First-principles data

Q: What does r2SCAN+rVV10 shifted to the HSE06 gap give for C₁₆H₁₅FN₂Pd (space group C2/c, no. 15)?
A: The n(0) is 1.80, the high-frequency dielectric constant is 3.25, the refractive index n (λ = 589 nm) is 1.85, the optical birefringence (λ → ∞) is 0.128, the Δn(589 nm) is 0.143 and the Abbe number (νd) is 23.

Q: What does r2SCAN+U+rVV10 shifted to the HSE06 gap give for C10H24CoN2O16S2 (space group P-1)?
A: The n(0) is 1.68, the high-frequency dielectric constant is 2.82, the refractive index n (λ = 589 nm) is 1.71, the optical birefringence (λ → ∞) is 0.283, the Δn(589 nm) is 0.322 and the Abbe number (νd) is 29.

Q: What does r2SCAN+rVV10 shifted to the HSE06 gap give for HoPmRb₂S₄ (space group P2/m, no. 10)?
A: The n(0) is 2.16, the high-frequency dielectric constant is 4.66, the refractive index n (λ = 589 nm) is 2.26, the optical birefringence (λ → ∞) is 0.097, the Δn(589 nm) is 0.123 and the Abbe number (νd) is 15.

Task: estimate the r2SCAN+rVV10 shifted to the HSE06 gap result for CsAuCl2 (space group R-3m).
Answer: n(0) 1.56, high-frequency dielectric constant 2.43, refractive index n (λ = 589 nm) 1.58, optical birefringence (λ → ∞) 0.142, Δn(589 nm) 0.152 and Abbe number (νd) 38

Task: estimate the r2SCAN shifted to the HSE06 gap result for cryolite-type potassium hexafluoroyttrate (space group P2₁/c, no. 14).
Answer: n(0) 1.40, high-frequency dielectric constant 1.95, refractive index n (λ = 589 nm) 1.40, optical birefringence (λ → ∞) 0.005, Δn(589 nm) 0.005 and Abbe number (νd) 99

Q: What does r2SCAN+rVV10 shifted to the HSE06 gap give for SnCa₃Br₈ (space group R3̄m, no. 166)?
A: The n(0) is 1.92, the high-frequency dielectric constant is 3.70, the refractive index n (λ = 589 nm) is 1.99, the optical birefringence (λ → ∞) is 0.061, the Δn(589 nm) is 0.068 and the Abbe number (νd) is 19.

Q: What does r2SCAN+rVV10 shifted to the HSE06 gap give for MgRhF6 (space group C2/m)?
A: The n(0) is 1.76, the high-frequency dielectric constant is 3.08, the refractive index n (λ = 589 nm) is 2.20, the optical birefringence (λ → ∞) is 0.213, the Δn(589 nm) is 0.909 and the optical absorption edge at 1 μm⁻¹ (direct transitions only) is 2.19 eV.

Task: estimate the r2SCAN shifted to the HSE06 gap result for Ga₄ZnCdS₈ (space group P4̄, no. 81).
Answer: n(0) 2.32, high-frequency dielectric constant 5.39, refractive index n (λ = 589 nm) 2.43, optical birefringence (λ → ∞) 0.001, Δn(589 nm) 0.002 and Abbe number (νd) 17

Q: What does r2SCAN shifted to the HSE06 gap give for ScKCs₂F₆ (space group Fm3̄m, no. 225)?
A: The n(0) is 1.50, the high-frequency dielectric constant is 2.24, the refractive index n (λ = 589 nm) is 1.50, the Abbe number (νd) is 84, the optical absorption edge at 1 μm⁻¹ (direct transitions only) is 9.25 eV and the calculated absorption onset energy minus bandgap is 0.08 eV.

Q: What does r2SCAN+rVV10 shifted to the HSE06 gap give for NbSr₂Na₃Se₆ (space group C2/m, no. 12)?
A: The n(0) is 2.74, the high-frequency dielectric constant is 7.51, the refractive index n (λ = 589 nm) is 3.21, the optical birefringence (λ → ∞) is 0.103, the Δn(589 nm) is 0.489 and the optical absorption edge at 1 μm⁻¹ (direct transitions only) is 1.60 eV.

Task: estimate the r2SCAN shifted to the HSE06 gap result for NpY₂K₂O₆ (space group C2/m, no. 12).
Answer: n(0) 1.76, high-frequency dielectric constant 3.09, refractive index n (λ = 589 nm) 1.78, optical birefringence (λ → ∞) 0.117, Δn(589 nm) 0.126 and Abbe number (νd) 44

Task: estimate the r2SCAN shifted to the HSE06 gap result for WLu₂O₆ (space group C2/c, no. 15).
Answer: n(0) 2.10, high-frequency dielectric constant 4.41, refractive index n (λ = 589 nm) 2.14, optical birefringence (λ → ∞) 0.087, Δn(589 nm) 0.097 and Abbe number (νd) 34

Q: What does r2SCAN shifted to the HSE06 gap give for PmNdO₂Se (space group P3m1, no. 156)?
A: The n(0) is 2.25, the high-frequency dielectric constant is 5.08, the refractive index n (λ = 589 nm) is 2.33, the optical birefringence (λ → ∞) is 0.034, the Δn(589 nm) is 0.035 and the Abbe number (νd) is 22.

Task: estimate the r2SCAN+U shifted to the HSE06 gap result for RuCoAsO₆ (space group P3̄1c, no. 163).
Answer: n(0) 2.57, high-frequency dielectric constant 6.62, refractive index n (λ = 589 nm) 3.16, optical birefringence (λ → ∞) 0.360, Δn(589 nm) 0.731 and optical absorption edge at 1 μm⁻¹ (direct transitions only) 1.99 eV

Q: What does r2SCAN shifted to the HSE06 gap give for Fr2KScF6 (space group Fm-3m)?
A: The n(0) is 1.54, the high-frequency dielectric constant is 2.37, the refractive index n (λ = 589 nm) is 1.55, the Abbe number (νd) is 81, the optical absorption edge at 1 μm⁻¹ (direct transitions only) is 8.75 eV and the calculated absorption onset energy minus bandgap is 0.12 eV.

Task: estimate the r2SCAN shifted to the HSE06 gap result for Mg3Si2As4 (space group C2/c).
Answer: n(0) 3.47, high-frequency dielectric constant 12.0, refractive index n (λ = 589 nm) 4.31, optical birefringence (λ → ∞) 0.304, Δn(589 nm) 0.452 and optical absorption edge at 1 μm⁻¹ (direct transitions only) 1.79 eV